First-principles data

compound; symmetry; system; functional; remark; result
barium calcium zirconium oxide BaCaZr2O6; Imm2, #44; -; DFT-HSE06; -; "high-frequency dielectric constant 4.14; refractive index n 2.03; double refraction 0.001; reflectance in the transparent region below the gap 0.116; electronic polarisability 17.1 Å³ per formula unit"
Bi4As2TeSe3; Cm; -; DFT-PBEsol; -; ΔHf -0.18 eV per atom
matlockite-type EuIF; -; -; r2SCAN+rVV10; -; "energy above the convex hull 0.0 meV atom⁻¹; cohesive energy (E_coh) 4.65 eV per atom; theoretical density 6.40 g/cm^3; formation energy with SOC -3.055 eV per atom"
barium copper scandium sulfide BaCuScS3; Cmcm, #63; -; r2SCAN shifted to the HSE06 gap; -; "computed energy difference ΔE (absorption onset minus band gap) 0.69 eV; energy at which direct absorption first reaches 10 per micrometre 3.19 eV; direct contribution to the absorption coefficient at 589 nm 0.14 per μm; maximum theoretical PV efficiency for a 0.5-micrometer-thick absorber (direct absorption only) 11.5 %"
Rb6Au4F; P4/mnc; -; DFT-r2SCAN; -; "free-carrier plasma frequency 1.77 eV; vF,rms 3.55 ×10⁵ m/s; ρ·λ 59.6 ×10⁻¹⁶ Ω m²; minimum unscreened plasma frequency 1.37 eV; largest principal plasma frequency 2.37 eV; resistivity scaling figure of merit ρλ for the best axis 35.5 ×10⁻¹⁶ Ω m²"
barium iridium nitride Ba2IrN; I-42d, #122; -; r2SCAN+rVV10; -; "electric field gradient Vzz at Ba -24.7 ×10²¹ V/m²; (Vxx − Vyy)/Vzz at the Ba site 0.09; abs(CQ) for Ba 141 MHz; highest pure quadrupole resonance frequency of barium 70.6 MHz; electric field gradient Vzz at N -4.07 ×10²¹ V/m²; (Vxx − Vyy)/Vzz at the N site 0.00"
silver thorium fluoride Ag6ThF12; R-3, #148; -; DFT-r2SCAN; -; "free-carrier plasma frequency 0.44 eV; vF,rms 0.41 ×10⁵ m/s; ρ·λ 115 ×10⁻¹⁶ Ω m²; minimum unscreened plasma frequency 0.29 eV; largest principal plasma frequency 0.49 eV; resistivity scaling figure of merit ρλ for the best axis 94.4 ×10⁻¹⁶ Ω m²"
TaFePd6; P4/mmm; -; DFT-r2SCAN; -; volume per atom 14.8 A^3/atom
Hf-Co-Mg compound Hf2CoMg; F-43m, #216; -; DFT-r2SCAN; -; "D(E) averaged from about 0.2 eV below to about 0.2 eV above EF 0.652 states/eV per atom; average vF 1.880 10⁵ m/s; electron spin polarization in an energy window around EF 78.58 %; highest spin moment of any atom 1.372 μ_B"
La-Co-Ni-Pt compound La2Co2NiPt; Imm2, #44; -; GAM; -; "D(E) averaged from about 0.4 eV below to about 0.4 eV above EF 1.011 states/eV per atom; electron spin polarization in an energy window around EF -43.25 %; highest spin moment of any atom 1.557 μ_B"
lithium barium manganese nitride Li3BaMnN3; R-3, #148; -; DFT-HSE06; -; computed minimum direct energy gap 2.28 eV
amorphous Si67Al24Ba9 oxynitride with 48% N; -; -; r2SCAN with HSE06's shift; a learned potential made the glass; "computed optical band gap Eg from the Tauc plot 5.031 eV; n at 633 nm 1.792"
barium gold gallium silicide BaAu2GaSi; P4/nmm, #129; -; DFT-r2SCAN; -; resistivity–mean free path product along the worst axis 22.6 ×10⁻¹⁶ Ω m²
HgP2; Pna21; holes; r2SCAN + spin-orbit coupling; -; peak thermoelectric power factor per relaxation time at 300 K for a thermopower magnitude of 100 μV/K or more 15 ×10¹⁰ W/(m K² s)
zinc titanium fluoride Zn2TiF8; C2/m, #12; -; DFT-r2SCAN; -; ΔHf -3.04 eV per atom
Cd2Zn3Se5; I-4m2; -; GW (G₀W₀@HSE06); -; computed band-gap energy 2.24 eV